First-principles data

[r2SCAN meta-GGA] N3OTi4 (R-3m): cell volume (hexagonal axes) = 229.9 Å³, number of atoms in the cell = 24
[PET-MAD-S 1.6 (machine-learned potential)] As4HfPd4Zr2 (Pm): cell volume = 200.1 Å³, number of formula units Z = 1